{"compound": "In5 O2", "space_group": "P-3m1", "system": "spin-orbit: if heavy", "method": "linear response in r²SCAN", "λ": 1.05}
{"compound": "B4 Mo2 P1 Sc1", "space_group": "P-6m2", "system": "spin-orbit: if heavy", "method": "linear response in r²SCAN", "λ": 0.69}
{"compound": "N3 Ti4", "space_group": "I4/mmm", "method": "linear response in r²SCAN", "λ": 0.58}
{"compound": "N2 Ti3 Zn1", "space_group": "P6₃/mmc", "method": "linear response in PBEsol", "λ": 0.35}